Simulation summary

GGA-PBEsol gives LaAlSiO5 (C2/c) a unit cell volume of 364.5 Å³, a number of atoms in the cell of 32 and a volume per atom of 11.39 Å³.
HSE gives BaMnSnSb (Cmcm, #63) a cell volume (Z = 4) of 492.7 Å³ and a volume per atom of 30.80 Å³.
r²SCAN predicts that Al$_7$N$_2$P$_5$ (R3m, #160) has a unit cell volume (hexagonal axes, 42 atoms) of 733.2 Å³.
GGA-PBEsol gives TaTiNbN$_3$ (I4mm, #107) a unit cell volume (12 atoms) of 121.6 Å³.
DFT-LDA gives BaAuInGa$_2$ (Imm2, #44) a volume of the unit cell (10 atoms) of 229.6 Å³.
GGA-PBEsol predicts that Au$_3$PSe$_4$ (Pmn2$_1$, #31) has a unit cell volume of 371.1 Å³ and a number of atoms in the cell of 16.
DFT-LDA predicts that SiO2 (C2221) has a cell volume V of 308.9 Å³, a number of atoms in the cell of 24 and a volume per atom of 12.87 Å³.
GGA-PBEsol predicts that gamma′-Fe$_3$PdN has a unit cell volume (5 atoms) of 54.86 Å³.
HSE06+D3 predicts that SrCaSeS$_3$ (C2, #5) has a cell volume of 266.8 Å³ and a number of atoms in the cell of 12.
r²SCAN gives Os$_2$TiSi (Fm$\bar{3}$m, #225) a cell volume V (16 atoms) of 216.3 Å³ and a volume per atom of 13.52 Å³.
TPSS predicts that Hf$_2$ZrW$_3$N$_6$ (P$\bar{6}$2m, #189) has a unit cell volume of 133.3 Å³ and a number of formula units Z of 1.
GGA-PBE predicts that Ce$_2$TiB$_5$ (Pmma, #51) has a unit cell volume (Z = 2) of 194.4 Å³.
r²SCAN gives Rb2NaRhCl6 (P-3m1) a unit cell volume of 279.8 Å³ and a number of formula units Z of 1.
r²SCAN gives CsLiRe$_2$O$_8$ (P$\bar{3}$m1, #164) a conventional cell volume of 229.4 Å³, a number of formula units Z of 1 and a volume per atom of 19.12 Å³.
DFT-LDA predicts that GeBi$_2$Te$_4$ (R$\bar{3}$m, #166) has a conventional cell volume (hexagonal axes) of 650.4 Å³ and a number of atoms in the cell of 21.
HSE06+D3 predicts that Li$_2$ZnSnSe$_4$ (Pc, #7) has a unit cell volume (Z = 2) of 374.7 Å³.
GGA-PBE predicts that Y$_2$ScInN$_4$ (R3m, #160) has a conventional cell volume (hexagonal axes) of 323.9 Å³ and a number of formula units Z of 3.
HSE gives Ba2InTaO6 (Fm-3m) a conventional cell volume of 570.0 Å³, a number of atoms in the cell of 40 and a volume per atom of 14.25 Å³.
GGA-PBEsol gives V$_2$MoCu (Fm$\bar{3}$m, #225) a conventional cell volume (16 atoms) of 211.6 Å³.
PET-OMat-S+D3(BJ) (machine-learned potential) gives B$_7$NAs$_6$ (R3, #146) a volume of the unit cell (hexagonal axes) of 514.2 Å³, a number of formula units Z of 3 and a volume per atom of 12.24 Å³.
r²SCAN predicts that PbB$_2$GeO$_6$ (R$\bar{3}$, #148) has a cell volume V (hexagonal axes) of 331.0 Å³ and a number of atoms in the cell of 30.
rVV10 predicts that W$_3$MoSe$_8$ (P$\bar{6}$m2, #187) has a cell volume V of 256.4 Å³, a number of formula units Z of 1 and a volume per atom of 21.36 Å³.
r²SCAN gives BaLaAlTiO$_6$ (F$\bar{4}$3m, #216) a cell volume V (40 atoms) of 472.4 Å³ and a volume per atom of 11.81 Å³.
r2SCAN+D3(BJ) predicts that Hf$_2$ZrS$_2$Se$_2$Te$_2$ (C2, #5) has a unit cell volume (Z = 2) of 486.3 Å³ and a volume per atom of 27.02 Å³.
r2SCAN+rVV10 gives Rb$_2$CuCl$_4$ (Cmce, #64) a volume of the unit cell of 770.6 Å³, a number of atoms in the cell of 28 and a volume per atom of 27.52 Å³.
r2SCAN+rVV10 gives Cs$_2$BaBr$_4$ (Pbam, #55) a unit cell volume of 622.4 Å³ and a number of atoms in the cell of 14.
SevenNet-0 (machine-learned potential) predicts that Li$_2$MgPb (P6$_3$/mmc, #194) has a cell volume V (8 atoms) of 179.9 Å³.
r2SCAN+rVV10 predicts that RbPuSnBr$_6$ (P1, #1) has a unit cell volume of 305.3 Å³ and a number of formula units Z of 1.
r2SCAN+SOC gives AgTlGeH$_6$ (P312, #149) a unit cell volume (Z = 1) of 113.1 Å³.
GGA-PBEsol gives AgSnMnTe$_3$ (P2$_1$/m, #11) a volume of the unit cell of 298.3 Å³ and a number of formula units Z of 2.
GGA-PBEsol gives Ba$_4$Te$_3$Se (Im$\bar{3}$m, #229) a unit cell volume of 559.1 Å³, a number of atoms in the cell of 16 and a volume per atom of 34.95 Å³.
PET-MAD-S 1.6 (machine-learned potential) predicts that AlGa$_3$S$_2$Se$_4$ (Cm, #8) has a cell volume V of 549.6 Å³ and a number of formula units Z of 2.